DFT results

Calculations on In₂CO (P3m1, no. 156) with GGA-PBE yield a cell volume V of 68.23 Å³ and a number of formula units Z of 1.
With r²SCAN, we obtain for Zr3S (P6322) a cell volume V (Z = 2) of 174.4 Å³ and a volume per atom of 21.80 Å³.
With r²SCAN, we obtain for CaAu₆Ga₄ (P6̄, no. 174) a cell volume V of 220.4 Å³, a number of formula units Z of 1 and a volume per atom of 20.04 Å³.
Calculations on Au₃C (R3̄m, no. 166) with GGA-PBEsol yield a cell volume V (hexagonal axes) of 225.4 Å³ and a number of formula units Z of 3.
With vdW-DF2, we obtain for KInSe2 (C2/c) (remark: it relaxed far from the starting structure) a cell volume V (Z = 16) of 2224 Å³.
Calculations on Ag₃InS₂ (Ibam, no. 72) with GGA-PBEsol yield a cell volume V of 580.4 Å³ and a number of formula units Z of 4.
Calculations on NbWAl₁₀ (P312, no. 149) with r²SCAN yield a cell volume V of 185.9 Å³ and a number of formula units Z of 1.
Calculations on B4AlNP4 (R3m) with GFN1-xTB (tight binding) yield a cell volume V (hexagonal axes) of 361.4 Å³, a number of formula units Z of 3 and a volume per atom of 12.05 Å³.